First-principles data

Task: estimate the r2SCAN result for LaEuAu2 in P21/m.
Answer: occupation n_5d per La atom 2.2, normalized first moment of the occupied La 5d projected density of states about E_F -2.28 eV, occupation n_4f per La atom 0.2, normalized first moment of the occupied La 4f projected density of states about E_F -2.51 eV, occupation n_5d per Eu atom 1.6 and normalized first moment of the occupied Eu 5d projected density of states about E_F -2.59 eV

Q: What does r2SCAN give for FeBiSr2O6 in I4/m?
A: The Weiss temperature is -510 K.

Task: estimate the r2SCAN+rVV10 result for Rb2CuInCl6 in Fm-3m.
Answer: energy above the ground-state hull 13 meV atom⁻¹, cohesive energy 3.31 eV per atom and ρ_calc 3.71 g/cm³

Task: estimate the r2SCAN result for Al4Ag2Ba3 in C2/m.
Answer: imaginary dielectric function ε_2 (interband only) at 0.5 eV 35, imaginary dielectric function ε_2 (interband only) at 0.75 eV 32, imaginary dielectric function ε_2 (interband only) at 1 eV 28, imaginary dielectric function ε_2 (interband only) at 1.25 eV 19, imaginary dielectric function ε_2 (interband only) at 1.5 eV 16 and imaginary dielectric function ε_2 (interband only) at 2 eV 15

Task: estimate the HSE06 result for Li_Cd in stannite SnCdCu2Te4.
Answer: (0/−1) level relative to the valence band maximum 0.04 eV and (0/−1) level's depth below the conduction band minimum 0.67 eV

Task: estimate the r2SCAN result for OsTaB in Pmma.
Answer: bulk modulus B 330 GPa

Task: estimate the r2SCAN result for ULi4S5 in I4/m.
Answer: energy above the ground-state hull 22 meV atom⁻¹, cohesive energy 4.14 eV per atom, ρ_calc 3.88 g/cm³ and DFT+SOC formation energy -1.497 eV per atom

Q: What does r2SCAN give for CdNi4Nd(100) in F-43m (terminated by a half-occupied layer of Nd over 2 Ni)?
A: The outward displacement of the outermost Nd atoms relative to the slab centre is -0.14 angstrom.

Task: estimate the r2SCAN result for EuF3 in P-3m1.
Answer: energy above the ground-state hull 45 meV atom⁻¹, cohesive energy 5.15 eV per atom and ρ_calc 5.58 g/cm³
When EuF3 (orthorhombic, Pnma) is measured, the density is 6.78 g/cm³.

Task: estimate the HSE06 result for Rb2KAgCl4 in Cmcm.
Answer: computed energy band gap 4.62 eV

Task: estimate the r2SCAN+D4 result for Mo2CF2 in P-3m1.
Answer: heat of formation -1.23 eV per atom

Q: What does r2SCAN+rVV10 give for MgGdKSe3 in Cmcm?
A: The heat of formation is -1.77 eV per atom.